PET-OMAD-S (machine-learned potential) gives TiSnO4 (Pmma) (2 + 2 superlattice) an average lattice thermal conductivity at 300 K of 5.532 W m-1 K-1 and a mean κ_lat of the monoisotopic crystal at T = 300 K of 5.554 W m-1 K-1.
DFT-PBEsol predicts that monoclinic MgV2O6 (C2/m) (remark: doubtful: the cells may differ in a second way, such as a distortion that only some of them made, so their differences needn't come from the stated change) has an average lattice thermal conductivity at 300 K of 3.010 W m-1 K-1 and a mean κ_lat of the monoisotopic crystal at T = 300 K of 3.016 W m-1 K-1.
DFT-r2SCAN predicts that MgZnSSe (Pmm2) (at 2 GPa) has an average lattice thermal conductivity at 300 K of 16.08 W m-1 K-1 and a mean κ_lat of the monoisotopic crystal at T = 300 K of 17.07 W m-1 K-1.
PET-OMat-S (machine-learned potential) predicts that defect chalcopyrite CdGa2Te4 has an average lattice thermal conductivity at 300 K of 2.897 W m-1 K-1, a κ_L perpendicular to c at 300 K of 2.697 W m-1 K-1, a κ_L along the c axis at 300 K of 3.296 W m-1 K-1 and a mean κ_lat of the monoisotopic crystal at T = 300 K of 2.938 W m-1 K-1.
DFT-r2SCAN predicts that MgAl2O4 spinel (Fd-3m) has an average lattice thermal conductivity at 300 K of 37.53 W m-1 K-1 and a mean κ_lat of the monoisotopic crystal at T = 300 K of 38.03 W m-1 K-1. Experimentally, MgAl2O4 (Fd-3m) has a thermal conductivity of 0.15 W/(cm K) (spinel, single crystal, 298 K).
PET-MAD-S 1.6 (machine-learned potential) gives Al3AsSb2 (P3m1) (-0.8% biaxial strain in the (0001) plane) an average lattice thermal conductivity at 300 K of 32.55 W m-1 K-1, a κ_L perpendicular to c at 300 K of 34.89 W m-1 K-1, a κ_L along the c axis at 300 K of 27.88 W m-1 K-1 and a mean κ_lat of the monoisotopic crystal at T = 300 K of 33.09 W m-1 K-1.
PET-MAD-S 1.6 (machine-learned potential) gives GeSi3 (P-4m2) an average lattice thermal conductivity at 300 K of 84.39 W m-1 K-1, a κ_L perpendicular to c at 300 K of 90.51 W m-1 K-1, a κ_L along the c axis at 300 K of 72.15 W m-1 K-1 and a mean κ_lat of the monoisotopic crystal at T = 300 K of 94.27 W m-1 K-1. As measured, Si0.75Ge0.25 (alloy, amorphous) has a thermal conductivity of 0.76 W/(m K) (298 K, cross-plane, sputtered film) and a thermal conductivity of 0.76 W/(m K) (film, differential 3-omega).